First-principles data

amorphous hafnium scandium oxide (Hf₀.₆₂Sc₀.₃₈O₁.₈₁)
functional: r2SCAN+rVV10
remark: a learned potential made the glass
density: 7.63 g/cm3

SrNi2Ga3 [P6/mmm]
functional: PBEsol
D(E) averaged from about 0.2 eV below to about 0.2 eV above EF: 0.702 states/eV per atom
G_Hill: 45.88 GPa
Hill-averaged Young's modulus: 118.7 GPa
elastic modulus C11: 140.7 GPa
elastic modulus C12: 45.47 GPa
elastic modulus C13: 87.93 GPa